Computed values

At the MACE-MPA-0+D3(BJ) (machine-learned potential) level, CsReSe$_{4}$ (space group I4$_{1}$/amd, no. 141) shows a volume of the unit cell (24 atoms) of 831.9 Å³.
At the rSCAN level, V$_{3}$N$_{2}$ (space group R$\bar{3}$c, no. 167) shows a unit cell volume (hexagonal axes) of 291.4 Å³ and a number of atoms in the cell of 30.
According to AM05, h-zirconium ruthenium phosphide has a unit cell volume of 133.6 Å³ and a number of formula units Z of 3.
At the DFT (r2SCAN) level, Ca$_{2}$SiTe$_{4}$ (space group I$\bar{4}$2m, no. 121) shows a unit-cell volume (14 atoms) of 590.2 Å³.
According to DFT-PBE, GaAlNP (space group Pm) has a cell volume V (Z = 2) of 125.8 Å³.
At the rSCAN level, Al$_{4}$SbAs$_{3}$ (space group P$\bar{4}$3m, no. 215) shows a cell volume V of 195.5 Å³ and a number of formula units Z of 1.
According to MACE-MPA-0 (machine-learned potential), Ta$_{3}$RhFe$_{2}$Al$_{3}$ (space group P$\bar{6}$2m, no. 189) has a unit cell volume of 132.4 Å³ and a number of atoms in the cell of 9.
According to DFT-PBEsol, Sc$_{2}$Hf$_{5}$N$_{8}$ (space group I4/mmm, no. 139) has a cell volume of 357.0 Å³ and a number of formula units Z of 2.
According to HISS, ScMo2In4 (space group I4/mmm) has a cell volume (14 atoms) of 276.2 Å³.
According to AM05, zinc-blende boron phosphide has a unit cell volume (8 atoms) of 92.29 Å³.
At the DFT (r2SCAN) level, Zr$_{3}$Ti$_{3}$MnSb$_{2}$ (space group P$\bar{6}$2m, no. 189) shows a unit-cell volume (Z = 1) of 178.9 Å³.
At the DFT (r2SCAN) level, LiSc$_{2}$O$_{3}$ (space group Immm, no. 71) shows a volume of the unit cell of 123.1 Å³, a number of atoms in the cell of 12 and a volume per atom of 10.26 Å³.
At the r²SCAN+rVV10 level, Sc$_{5}$GeTe$_{4}$ (space group R$\bar{3}$m, no. 166) shows a volume of the conventional unit cell (hexagonal axes) of 730.5 Å³ and a number of atoms in the cell of 30.
At the hybrid DFT (HSE06) level, Sc$_{2}$SeS (space group R3m, no. 160) shows a cell volume V (hexagonal axes) of 225.4 Å³ and a number of formula units Z of 3.
According to DFT (r2SCAN), CaBeAs2 (space group P21/m) has a volume of the conventional unit cell of 153.4 Å³ and a number of atoms in the cell of 8.
According to bond-order (force field), ordered Cd$_{0.5}$Zn$_{0.5}$Te (space group R3m, no. 160) has a unit cell volume (hexagonal axes, 12 atoms) of 367.9 Å³.
At the r²SCAN+rVV10 level, bismuth disulfide (BiS$_{2}$) (space group C2/m, no. 12) shows a conventional cell volume of 320.3 Å³ and a number of atoms in the cell of 12.
At the PET-OMAD-S+D3(BJ) (machine-learned potential) level, cesium telluride (Cs$_{2}$Te) (space group Fm$\bar{3}$m, no. 225) shows a volume of the unit cell of 633.6 Å³ and a number of atoms in the cell of 12.
At the r²SCAN+rVV10 level, Ni5GaP (space group P4/mmm) shows a unit-cell volume (Z = 1) of 78.05 Å³ and a volume per atom of 11.15 Å³.
According to r²SCAN+U, Na$_{3}$Fe$_{2}$O$_{5}$ (space group P2$_{1}$, no. 4) has a unit cell volume (Z = 2) of 279.8 Å³ and a volume per atom of 13.99 Å³.
At the DFT-PBEsol level, HfPdNi$_{2}$Ge$_{2}$ (space group P4mm, no. 99) shows a unit cell volume (6 atoms) of 86.25 Å³.
At the DFT (r2SCAN) level, rock-salt EuSe (space group Fm-3m) shows a conventional cell volume (8 atoms) of 226.2 Å³.
According to optB86b-vdW, defect chalcopyrite zinc gallium selenide has a unit-cell volume of 337.7 Å³ and a number of formula units Z of 2.
According to PBE0, rock-salt hafnium nitride (space group Fm$\bar{3}$m, no. 225) has a cell volume (8 atoms) of 92.40 Å³.
At the HSEsol level, Ti$_{3}$TaCu$_{2}$ (space group P4/mmm, no. 123) (remark: doubtful: this method may have relaxed the cell to another structure than the given one) shows a cell volume of 91.00 Å³ and a number of formula units Z of 1.
According to DFT (r2SCAN), Li$_{2}$ZnIn$_{2}$O$_{5}$ (space group Cm, no. 8) has a conventional cell volume (Z = 2) of 211.8 Å³.
According to DFT-PBE, CsKNO8I (space group I-4m2) has a unit-cell volume (24 atoms) of 469.1 Å³ and a volume per atom of 19.55 Å³.
According to WC, YNiC2 (space group Amm2) has a unit cell volume (8 atoms) of 95.00 Å³.
According to PET-OMAD-S+D3(BJ) (machine-learned potential), Be2CdSe3 (space group Cc) has a unit cell volume (24 atoms) of 464.2 Å³ and a volume per atom of 19.34 Å³.
At the DFT-PBE level, KCo$_{4}$Ge$_{2}$ (space group I4/mcm, no. 140) shows a volume of the conventional unit cell (Z = 4) of 431.5 Å³ and a volume per atom of 15.41 Å³.
At the DFT-PBEsol level, ScHfP$_{2}$ (space group R$\bar{3}$m, no. 166) shows a unit-cell volume (hexagonal axes, Z = 3) of 212.1 Å³.
According to vdW-DF3-opt2, PbGe$_{2}$S$_{3}$ (space group Cmc2$_{1}$, no. 36) has a cell volume V (24 atoms) of 540.7 Å³.